DFT results

## Ta2WVTe8 (space group P3m1)
r²SCAN+rVV10 results
cell volume: 322.5 Å³
number of formula units Z: 1

## KNaO6At2 (space group R3)
DFT (LDA) results
cell volume (hexagonal axes): 454.9 Å³
number of formula units Z: 3

## BaMg₂Ag₂ (space group I4/mmm)
DFT (r2SCAN) results
cell volume: 274.5 Å³
number of atoms in the cell: 10

## KCaBN₂ (space group I4̄m2)
DFT-PBEsol results
cell volume (10 atoms): 201.7 Å³
volume per atom: 20.17 Å³

## MnP-type PtGe (space group Pnma)
rMS-RPBEl results
cell volume: 129.8 Å³
number of formula units Z: 4

## Ag3TaTe4 (space group P-43m)
DFT (r2SCAN) results
cell volume (Z = 1): 267.7 Å³
volume per atom: 33.46 Å³

## Nb3Cr2In4 (space group P63/mcm)
DFT-PBE results
cell volume: 347.8 Å³
number of atoms in the cell: 18

## Sr₂Tl₅In (space group Amm2)
DFT-PBEsol results
cell volume: 461.0 Å³
number of formula units Z: 2

## YMgFe2S4 (space group Ima2)
DFT (r2SCAN) results
cell volume (Z = 4): 568.6 Å³

## AlTiS₃ (space group Cm)
r²SCAN+rVV10 results
cell volume (Z = 32): 2901 Å³

## alpha-cristobalite silicon dioxide (space group P4₁2₁2)
revPBE+D3 results
cell volume: 151.0 Å³
number of atoms in the cell: 12

## Be2AlPN4 (space group I-4)
hybrid DFT (HSE06) results
cell volume (Z = 2): 133.6 Å³